Calculated properties

When YGaN2 in I41/amd is calculated with GGA-PBEsol, the unit cell volume (16 atoms) is 196.1 Å³.

When Ca2TeO in P4/mmm is calculated with r²SCAN, the unit cell volume is 99.09 Å³ and the number of atoms in the cell is 4.

When Al3Li8Si5 in P-43m is calculated with GGA-PBE, the conventional cell volume (Z = 1) is 242.2 Å³.

We ran GGA-PBEsol on Cu2NiCo4 in R3m and found that its unit cell volume (hexagonal axes, Z = 3) is 223.9 Å³.

When HgPbSeTe in P3m1 is calculated with WC, the cell volume V (Z = 1) is 147.7 Å³ and the volume per atom is 36.92 Å³.

When Pd2TiZr3 in Cmmm is calculated with r²SCAN, the cell volume (12 atoms) is 230.5 Å³.

When KIrSe2 in P-3m1 is calculated with GGA-PBEsol, the cell volume (Z = 1) is 90.77 Å³.

We ran r²SCAN on MgCuGe3N5 in C2 and found that its cell volume is 451.2 Å³, its number of atoms in the cell is 40 and its volume per atom is 11.28 Å³.

We ran r2SCAN+rVV10 on IrCa3O5 in Pnnm and found that its volume of the unit cell is 450.0 Å³ and its number of formula units Z is 4.

We ran r2SCAN+U on CuLuO3 in P2_1/c and found that its volume of the conventional unit cell (Z = 12) is 711.6 Å³.

We ran r²SCAN on Cu6Ir in P-1 and found that its conventional cell volume (Z = 1) is 83.79 Å³ and its volume per atom is 11.97 Å³.

When Zn2OsY3 in P4/mmm is calculated with optB88-vdW, the cell volume V (6 atoms) is 130.7 Å³.